DFT results

DFT (r2SCAN) gives Sc₅OsSb₃ in P6₃/mcm an E_form of -0.8 eV/atom. r²SCAN+rVV10 predicts that KNaTe2 in P63/mmc has an E_form of -0.9 eV/atom. As measured, Sb2O3 (Pccn) has a formation enthalpy of -708.6 kJ/mol (valentinite, 298.15 K). hybrid DFT (HSE06) gives orthorhombic Sb₂O₃ in Pccn an E_form of -1.3 eV/atom. DFT (r2SCAN) gives Cr₂SiO₅ in I4₁/amd an E_form of -2.6 eV/atom.